the molybdenum vanadium telluride Mo3VTe8 (No. 25) was studied in HSE06 hybrid DFT (remark: another spin order may be lower), where its net magnetic moment equals 0.94 μB per formula unit.

Within HSE06 hybrid DFT, tin disulfide (No. 164) is found to have a total magnetic moment of 0.00 μB/formula unit.

Within GGA-PBE, manganese(III) sulfide (No. 167) (remark: not the ground state) is found to have a net magnetic moment of 4.00 μB/formula unit.

Within SCAN, the titanium vanadium oxide TiVO3 (No. 161) is found to have a magnetic moment per formula unit of 0.00 μB.

Within r²SCAN+rVV10, MgTiPt2 (Fm-3m) is found to have a magnetic moment per formula unit of 0.00 μB.

Within r2SCAN meta-GGA, USeS (P4/nmm) is found to have a net magnetic moment per f.u. of 0.00 μ_B.

Within PBEsol+SOC, the Ti-Rh-Co compound Ti4RhCo3 (No. 123) (remark: another spin order may be lower) is found to have a magnetic moment of 2.83 μB per formula unit.

the yttrium phosphide Y4P3 (No. 166) was studied in r2SCAN meta-GGA, where its magnetic moment equals 0.00 μB per formula unit.

Y2CaTe2Se2 (No. 10) was studied in HSEsol, where its total spin moment equals 0.00 μB per formula unit.

Zn2SrAsP (No. 156) was studied in r2SCAN meta-GGA, where its total magnetic moment equals 0.00 μB per formula unit.

Within HSE06 hybrid DFT, copper pyrophosphate (No. 14) (remark: another spin order may be lower) is found to have a magnetic moment per formula unit of 2.00 μB.

Within r²SCAN+rVV10, CaFe2O4-type La2BaO4 is found to have a total spin moment of 0.00 μB/formula unit.

the rubidium aluminum neptunium oxide Rb2AlNp3O12 (No. 12) was studied in r²SCAN+U, where its net moment per formula unit equals 0.00 μB.

Within r2SCAN meta-GGA, the lithium zirconium oxide Li2Zr4O3 (No. 166) is found to have a total spin moment of 0.00 μB/formula unit.

the cobalt silver tin germanide CoAgSnGe2 (No. 1) was studied in r2SCAN meta-GGA, where its total spin moment per formula unit equals 0.01 μB.

Within r²SCAN+rVV10, the mercury manganese telluride Hg4MnTe5 (No. 82) is found to have a total magnetic moment per formula unit of 0.00 μB.

Within MS2, KFeO2 (Pbca) (remark: in its own antiferromagnetic order) is found to have a magnetic moment of 0.00 μB per formula unit.

Mo7Nb8SbO32 (No. 69) was studied in r²SCAN+U (remark: the magnetic order is undecided), where its total spin moment per formula unit equals 2.99 μB.

the lithium cadmium tungsten oxide Li2Cd2W2O9 (No. 165) was studied in r2SCAN meta-GGA, where its net moment equals 0.00 μB/formula unit.

Within r2SCAN meta-GGA, the Rh-Pd-Sn compound Rh5Pd3Sn2 (No. 166) (remark: the magnetic order is undecided) is found to have a magnetic moment of 0.63 μB/formula unit.

Sn4Ti3HfY8O28 (No. 10) was studied in r²SCANh, where its total magnetic moment equals 0.00 μB/formula unit.

the aluminum molybdenum nitride AlMo4N5 (No. 166) was studied in r2SCAN meta-GGA, where its net magnetic moment per f.u. equals 0.00 μ_B.

Within r2SCAN meta-GGA, the Er-Ir-Sn compound Er2Ir3Sn5 (No. 36) (remark: 4f moments left out) is found to have a net magnetic moment per f.u. of 0.00 μ_B.

the nickel aluminum germanide NiAl8Ge (No. 123) was studied in r2SCAN meta-GGA, where its total magnetic moment equals 0.00 μB/formula unit.